Task: estimate the DFT (r2SCAN) result for ZrRuPtIn (F-43m).
Answer: volume of the unit cell 279.2 Å³, number of atoms in the cell 16 and volume per atom 17.45 Å³

Q: What does DFT (LDA) give for Y2IrPdC (P4/mmm)?
A: The volume of the conventional unit cell (5 atoms) is 89.90 Å³.

Q: What does MACE-MPA-0 (machine-learned potential) give for In6NSb2PAs2 (Cm)?
A: The unit-cell volume is 679.8 Å³, the number of atoms in the cell is 24 and the volume per atom is 28.33 Å³.

Q: What does PET-OMat-S (machine-learned potential) give for Na2MgCl2Br2 (Cmmm)?
A: The unit cell volume (14 atoms) is 376.3 Å³ and the volume per atom is 26.88 Å³.